Calculated properties

r2SCAN+rVV10 predicts that ScZrSbTe (space group Pmma) has a magnetic moment of 0.00 μB per formula unit.